With r2SCAN+rVV10, we obtain for SiN₀.₃₁₆ glass (density 2.615 g/cm³) (remark: a learned potential made the glass) a lattice vibrational entropy at 300 K of 1.95 k_B per atom and a zero-point energy of 79.2 meV atom⁻¹.

With DFT-r2SCAN, we obtain for Ti27CuP16 [Cm] an E above hull of 7 meV atom⁻¹, a cohesion energy of 5.40 eV atom⁻¹, a DOS at the Fermi level of 0.61 per eV per atom, a band value of the electronic specific heat coefficient of 63.4 mJ/(mol K²) and a calculated density of 4.74 g/cm^3.

Calculations on CaMgGeO4 [Pnma] with DFT-r2SCAN yield an equilibrium volume at 300 K of 12.96 A^3/atom, a crystal density (300 K) of 3.68 g/cm^3, a static bulk modulus of 104 GPa, a 0 K bulk modulus of 100 GPa, a 300 K bulk modulus of 98 GPa and an isobaric heat capacity at 300 K of 133.0 J/(mol K).

With DFT-r2SCAN, we obtain for Ir₂Zr₂Ge [C2/c] an E above hull of 80 meV atom⁻¹, a cohesion energy of 6.79 eV atom⁻¹, a DOS at the Fermi level of 0.44 per eV per atom, a band value of the electronic specific heat coefficient of 5.15 mJ/(mol K²), a calculated density of 12.07 g/cm^3 and a DFT+SOC formation energy of -0.884 eV atom⁻¹.

Calculations on Sr₃BaSb₃ [P2₁3] with r2SCAN+rVV10 yield an E above hull of 50 meV atom⁻¹, a cohesion energy of 3.58 eV atom⁻¹, a DOS at the Fermi level of 0.91 per eV per atom, a band value of the electronic specific heat coefficient of 15.05 mJ/(mol K²), a calculated density of 4.97 g/cm^3 and a DFT+SOC formation energy of -1.241 eV atom⁻¹.

Calculations on AlRhCa [Pnma] with DFT-r2SCAN yield an E above hull of 75 meV atom⁻¹, a cohesion energy of 4.41 eV atom⁻¹, a DOS at the Fermi level of 0.48 per eV per atom, a band value of the electronic specific heat coefficient of 3.39 mJ/(mol K²) and a calculated density of 4.86 g/cm^3.

With PET-OMAD-S (machine-learned potential), we obtain for LuTlS2 [R-3m] a standard entropy at 298.15 K of 179.32 J/(mol K).

Calculations on HfCd₂BiO₆ [R3] with DFT-r2SCAN yield an E above hull of 70 meV atom⁻¹, a cohesion energy of 4.69 eV atom⁻¹, a DOS at the Fermi level of 0.15 per eV per atom, a band value of the electronic specific heat coefficient of 3.6 mJ/(mol K²), a calculated density of 8.62 g/cm^3 and a DFT+SOC formation energy of -1.856 eV atom⁻¹.

Calculations on Pt₃Co₃MoTi [P4̄m2] (ε_biax = -2.25% in the (001) plane, all other strains zero) with PBEsol+DMFT yield a γ_el of 47.024 mJ/(mol K²).

Calculations on glassy Co-Fe-Nb (22 at.% Fe and 13 at.% Nb, balance Co) with DFT-r2SCAN (remark: a learned potential made the glass; some cells are partly ordered) yield a lattice vibrational entropy at 300 K of 3.68 k_B per atom and a zero-point energy of 35.1 meV atom⁻¹.

With PBEsol+DMFT, we obtain for Ga₂MoNb₂ (100) [P4/mbm] (6.7 Å thick layer) a γ_el of 10.390 mJ/(mol K²).

Calculations on Sc₂SiS [R3̄m] with DFT-r2SCAN yield an E above hull of 81 meV atom⁻¹, a cohesion energy of 5.34 eV atom⁻¹, a DOS at the Fermi level of 0.24 per eV per atom, a band value of the electronic specific heat coefficient of 2.20 mJ/(mol K²) and a calculated density of 3.24 g/cm^3.

With PBEsol+DMFT, we obtain for Co₅TiAs [P4/mmm] a γ_el of 36.918 mJ/(mol K²).

Calculations on Ag₃Hf [P4/nmm] with DFT-r2SCAN yield an E above hull of 36 meV atom⁻¹, a cohesion energy of 3.76 eV atom⁻¹, a DOS at the Fermi level of 0.39 per eV per atom, a band value of the electronic specific heat coefficient of 3.64 mJ/(mol K²), a calculated density of 11.23 g/cm^3 and a DFT+SOC formation energy of -0.019 eV atom⁻¹.

Calculations on Pt2Mo-type MoNi2 [Immm] with PBEsol+DMFT yield a γ_el of 6.159 mJ/(mol K²).

Calculations on AgRu₂La₄ [Cc] with DFT-r2SCAN yield an E above hull of 33 meV atom⁻¹, a cohesion energy of 4.73 eV atom⁻¹, a DOS at the Fermi level of 0.60 per eV per atom, a band value of the electronic specific heat coefficient of 9.80 mJ/(mol K²) and a calculated density of 7.46 g/cm^3.